r²SCAN run on CaZnF4 in I4/mcm, #140 finished: unit cell volume = 299.5 Å³, number of atoms in the cell = 24
revPBE+D3(BJ) run on In4PAs2Sb in Cm, #8 finished: cell volume V (16 atoms) = 463.2 Å³
PBEsol run on Y3CBi in P4/mbm, #127 finished: conventional cell volume = 228.8 Å³, number of formula units Z = 2, volume per atom = 22.88 Å³
r2SCAN+rVV10 run on TlAuUTe3 in P21/m finished: unit cell volume = 389.6 Å³, number of formula units Z = 2
r2SCAN+rVV10 run on LiCuZrS3 in Cm, #8 finished: unit cell volume (24 atoms) = 438.2 Å³
PBEsol run on RhAg6 in I4/mmm, #139 finished: unit cell volume (14 atoms) = 226.0 Å³
PBE run on CaInGaAs2 in P-3m1, #164 finished: volume of the unit cell = 256.4 Å³, number of atoms in the cell = 10
GFN1-xTB (tight binding) run on InGa4P5 in I-4, #82 finished: conventional cell volume = 459.0 Å³, number of formula units Z = 2
r2SCAN+U run on Li8Mn5O10 in P1, #1 finished: unit cell volume = 222.4 Å³, number of formula units Z = 1, volume per atom = 9.670 Å³
r²SCAN run on Al2SbP in I-42d, #122 finished: unit-cell volume = 393.0 Å³, number of atoms in the cell = 16, volume per atom = 24.56 Å³
r2SCAN+rVV10 run on AgIn(CO3)2 in R-3, #148 finished: unit-cell volume (hexagonal axes) = 346.2 Å³, number of formula units Z = 3
PET-OMAD-S+D3(BJ) (machine-learned potential) run on YInN2 in I41/amd finished: cell volume (16 atoms) = 211.0 Å³
PET-OMAD-S (machine-learned potential) run on Na2MgZnAs2 in P-4m2, #115 finished: cell volume = 127.1 Å³, number of formula units Z = 1
optB88-vdW run on MgO finished: unit cell volume = 77.31 Å³, number of formula units Z = 4
PBEsol run on Hf2CN in R3m, #160 finished: volume of the unit cell (hexagonal axes) = 179.0 Å³, number of atoms in the cell = 12
r2SCAN+D3(BJ) run on NbV3Se6Te2 in P3m1, #156 finished: volume of the unit cell = 265.9 Å³, number of atoms in the cell = 12